First-principles data

Compound  Symmetry  Case  Theory  Result
Ca3MgSe4  P4/mmm  mobile holes (h⁺)  r2SCAN with spin–orbit coupling  Seebeck coefficient S at room temperature and doping concentration 1e+18 cm⁻³ 484 μV K⁻¹; Seebeck coefficient S at room temperature and doping concentration 1e+19 cm⁻³ 292 μV K⁻¹; Seebeck coefficient S at room temperature and doping concentration 1e+20 cm⁻³ 125 μV K⁻¹; Seebeck coefficient S at room temperature and doping concentration 1e+21 cm⁻³ 26 μV K⁻¹
LaTiNbIr2  I-4m2  -  r2SCAN meta-GGA  ε2^inter(0.5 eV) 43; ε2^inter(0.75 eV) 33; ε2^inter(1 eV) 25; ε2^inter(1.25 eV) 23; ε2^inter(1.5 eV) 24; ε2^inter(2 eV) 24
BeInAlTeSe3  P1  at a pressure of 1.5 GPa  HSE06 hybrid DFT  theoretical smallest direct gap 2.206 eV
HfFeAs  P4/nmm  -  r2SCAN meta-GGA  N(EF) 0.31 per eV per atom
BaZn11Al  C2/m  -  r2SCAN meta-GGA  E_f -0.11 eV per atom
WFe4Rh  F-43m  -  r2SCAN meta-GGA  μ_W -0.79 μ_B; μ_Fe 2.51 μ_B; μ_Rh 0.47 μ_B
Na2AgAsSe4  I-4  fixed Na2AgAsS4 cell  BEEF-vdW  theoretical smallest direct gap 0.611 eV
Zr6FeSb2  P-62m  -  r2SCAN meta-GGA  theoretical E_gap 0.00 eV
RbTmMgTe3  Cmcm  -  r2SCAN+rVV10  minimum magnesium–tellurium bond distance d_min 2.74 Å; minimum thulium–tellurium bond distance d_min 3.07 Å; minimum rubidium–tellurium bond distance d_min 3.65 Å
Nb2GaC MAX phase  P6_3/mmc  gallium–niobium anti-site defect pair, charge: 0  r2SCAN meta-GGA  antisite pair formation energy (nearby sites) 3.60 eV
RbYIn2I6  R3  -  DFT (PBEsol)  Debye temperature ΘD from the average sound velocity 66.31 K
Y2TiIr3  P63/mmc  -  r2SCAN meta-GGA  reflectivity at 450 nm 51 %; reflectivity at 550 nm 51 %; reflectivity at 633 nm 57 %; reflectivity at 650 nm 58 %
Mg5CrSe6  C2/m  -  r2SCAN meta-GGA  net magnetization 0.00 μB per atom
Al4N3P  Cm  -  HSE06 hybrid DFT  theoretical smallest direct gap 1.341 eV; reciprocal of the direction-averaged inverse hole effective mass 0.392 m0; median energy of optical transitions 7.753 eV
Na2SrMnBr8  P2/m  -  HSE06 hybrid DFT  max abs(m) in Mn atomic spheres 3.64 μ_B; max abs(m) in Br atomic spheres 0.11 μ_B
Y2FeCoAl4  Amm2  -  r2SCAN meta-GGA  elastic stiffness C44 41.6 GPa; elastic stiffness C55 50.5 GPa; elastic stiffness C66 91.3 GPa
hcp Au  P6_3/mmc  -  r2SCAN meta-GGA  N(EF) 0.28 per eV per atom
La2MgSnN  P4/mmm  -  r2SCAN meta-GGA  bulk modulus K 75 GPa
Fr2RbRuF6  Fm-3m  -  r2SCAN meta-GGA  theoretical E_gap 0.81 eV
InAl2N3  P-3m1  -  AM05  theoretical smallest direct gap 2.858 eV
HfGe2N4  P-3m1  -  r2SCAN meta-GGA  shear modulus G 81 GPa; Young's modulus E 190 GPa
ordered Zr0.8Ti0.2In  P4/mmm  -  r2SCAN meta-GGA  N(EF) 0.54 per eV per atom
Ba2RuRhSi2  P-4m2  -  r2SCAN+rVV10  average QTAIM charge of Ba 1.02 e; average QTAIM charge of Ru -0.99 e; average QTAIM charge of Rh -1.07 e; average QTAIM charge of Si 0.01 e
Ca2Ga3Al2  C2/m  -  r2SCAN meta-GGA  elastic stiffness C46 -5.1 GPa